| formula | space group | functional | result |
|---|---|---|---|
| Au5Ga2Sb2 | P-1 | r²SCAN | E_hull 66 meV/atom; energy of cohesion 3.16 eV/atom; N(EF) 0.35 per eV per atom; band-structure Sommerfeld coefficient γ_band 7.38 mJ/(mol K²); mass density 12.27 g cm⁻³; heat of formation with spin-orbit effects included -0.061 eV/atom |
| PdCuZn3 | Pnma, no. 62 | r²SCAN | E_hull 15 meV/atom; energy of cohesion 2.78 eV/atom; N(EF) 0.26 per eV per atom; band-structure Sommerfeld coefficient γ_band 3.10 mJ/(mol K²); mass density 9.09 g cm⁻³ |